First-principles data

With vdW-DF2, we obtain for CaClI in C2/m, no. 12 a volume of the unit cell (Z = 4) of 437.8 Å³.